We ran PBEsol+DMFT on Ni$_2$CaSiAs in No. 107 and found that its electronic heat capacity coefficient γ is 8.890 mJ/(mol K²).